Simulation summary

the study of adsorption in BEEF-vdW (on RPBE's structures) run on C2 Ga1 Mn2 Ti1(0001) surface in P63/mmc, hexagonal finished: spread of the adsorption energy of H over BEEF-vdW's ensemble = 0.09 eV, spread of the adsorption energy of N over BEEF-vdW's ensemble = 0.30 eV, spread of the adsorption energy of H less that of N over BEEF-vdW's ensemble = 0.22 eV